{"formula": "Pd3ZrB", "sg": "Pm-3m", "xc": "GAM", "remark": "without LO-TO splitting", "highest-frequency Γ mode without LO–TO splitting [cm⁻¹]": 529}
{"formula": "AlBa3O4", "sg": "Pnma", "xc": "r²SCAN", "principal EFG component Vzz at the Al site [×10²¹ V/m²]": -1.17, "EFG asymmetry parameter η at the Al site": 0.18, "unsigned quadrupole coupling constant (QCC) of Al [MHz]": 4.16, "Al NQR frequency ν_NQR (highest line) [MHz]": 1.24}
{"formula": "NiTiGe2", "sg": "P4/nmm", "xc": "r²SCAN", "volume-normalized absorption cross section of a small nanosphere in water (400–700 nm) [μm²/μm³]": 12, "volume-normalized absorption cross section of a small nanosphere in water (700–1350 nm) [μm²/μm³]": 4.6}
{"formula": "RhIr4Nb5", "sg": "P4/mmm", "xc": "PET-MAD-S 1.6 (machine-learned potential)", "lowest optical phonon frequency at Γ (imaginary shown as negative) [cm⁻¹]": 39.77}